Computed values

MgPbGeO4 (space group Pmc21) was studied in r2SCAN meta-GGA (remark: without LO-TO splitting), where its top zone-centre optical mode equals 547 1/cm.

SrCaAg2Au2Si4 (space group C222, no. 21) was studied in DFT (PBEsol) (remark: without LO-TO splitting), where its top zone-centre optical mode equals 428 1/cm.

Within DFT (PBEsol), K2AgIrCl6 (space group P-3m1, no. 164) (+1% uniaxial deformation along [1-100]) (remark: without LO-TO splitting) is found to have a top zone-centre optical mode of 322 1/cm.

HfMnCuRh (space group F-43m, no. 216) was studied in HSE06 hybrid DFT (remark: without LO-TO splitting), where its top zone-centre optical mode equals 201 1/cm.